Computed values

| formula | space group | method | result | expt. |
|---|---|---|---|---|
| HfO<sub>3</sub>Sr | P4/mbm | DFT (r2SCAN) | E<sub>hull</sub> 13 meV/atom; cohesive energy (E<sub>coh</sub>) 6.97 eV per atom; volumetric mass density 7.61 g/cc; formation enthalpy with spin-orbit coupling -3.636 eV per atom | HfO3Sr (monoclinic): formation enthalpy -1783.6 kJ/mol (298 K); HfO3Sr (perovskite): density 7.74 g/cm³ (from unit-cell volume) |
| K<sub>3</sub>NaTe<sub>2</sub> | Ibam | r2SCAN+rVV10 | E<sub>hull</sub> 38 meV/atom; cohesive energy (E<sub>coh</sub>) 2.65 eV per atom; volumetric mass density 2.90 g/cc; formation enthalpy with spin-orbit coupling -1.163 eV per atom | - |
| Ca<sub>2</sub>CeO<sub>4</sub> | Pbam | DFT (r2SCAN) | E<sub>hull</sub> 39 meV/atom; cohesive energy (E<sub>coh</sub>) 6.18 eV per atom; volumetric mass density 4.66 g/cc | - |
| CsHgS<sub>2</sub>Tl | P2/c | r2SCAN+rVV10 | E<sub>hull</sub> 55 meV/atom; cohesive energy (E<sub>coh</sub>) 2.68 eV per atom; volumetric mass density 6.33 g/cc; formation enthalpy with spin-orbit coupling -0.659 eV per atom | - |
| C<sub>16</sub>H<sub>12</sub>CdN<sub>6</sub>S<sub>4</sub> | P2<sub>1</sub>/c | r2SCAN+rVV10 | E<sub>hull</sub> 239 meV/atom; cohesive energy (E<sub>coh</sub>) 4.94 eV per atom; volumetric mass density 1.82 g/cc | - |
| NiV3O8 | P1 | r2SCAN+U | E<sub>hull</sub> 51 meV/atom; volumetric mass density 4.12 g/cc | - |
| K2MoOCl5 | Pnma | r2SCAN+rVV10 | E<sub>hull</sub> 0.0 meV/atom; cohesive energy (E<sub>coh</sub>) 3.80 eV per atom; volumetric mass density 2.80 g/cc | - |
| Cs<sub>4</sub>HfS<sub>4</sub> | I-42m | r2SCAN+rVV10 | E<sub>hull</sub> 48 meV/atom; cohesive energy (E<sub>coh</sub>) 4.07 eV per atom; volumetric mass density 4.09 g/cc; formation enthalpy with spin-orbit coupling -1.610 eV per atom | - |
| F<sub>8</sub>Pb<sub>2</sub>Zr | Pnma | DFT (r2SCAN) | E<sub>hull</sub> 4 meV/atom; cohesive energy (E<sub>coh</sub>) 4.94 eV per atom; volumetric mass density 7.16 g/cc; formation enthalpy with spin-orbit coupling -3.194 eV per atom | - |
| F<sub>6</sub>NaRbTc | P-31c | DFT (r2SCAN) | E<sub>hull</sub> 24 meV/atom; cohesive energy (E<sub>coh</sub>) 4.30 eV per atom; volumetric mass density 3.20 g/cc | - |
| K2CaThO4 | P2/m | DFT (r2SCAN) | E<sub>hull</sub> 22 meV/atom; cohesive energy (E<sub>coh</sub>) 5.53 eV per atom; volumetric mass density 4.97 g/cc; formation enthalpy with spin-orbit coupling -2.892 eV per atom | - |
| Br<sub>2</sub>Cs<sub>2</sub>F<sub>4</sub>Ti | I4/mmm | r2SCAN+rVV10 | E<sub>hull</sub> 34 meV/atom; cohesive energy (E<sub>coh</sub>) 4.40 eV per atom; volumetric mass density 4.20 g/cc | - |
| AsKLi<sub>2</sub>O<sub>4</sub> | I-42m | DFT (r2SCAN) | E<sub>hull</sub> 40 meV/atom; cohesive energy (E<sub>coh</sub>) 4.26 eV per atom; volumetric mass density 3.22 g/cc | - |
| C10H4N2S2 | P-1 | r2SCAN+rVV10 | E<sub>hull</sub> 333 meV/atom; cohesive energy (E<sub>coh</sub>) 5.47 eV per atom; volumetric mass density 1.64 g/cc | - |
| AcO<sub>6</sub>Ra<sub>2</sub>U | Fm-3m | r2SCAN+U | E<sub>hull</sub> 0.0 meV/atom; volumetric mass density 8.70 g/cc | - |
| CaZnPI | R-3m | r2SCAN+rVV10 | E<sub>hull</sub> 38 meV/atom; cohesive energy (E<sub>coh</sub>) 3.41 eV per atom; volumetric mass density 4.25 g/cc; formation enthalpy with spin-orbit coupling -1.175 eV per atom | - |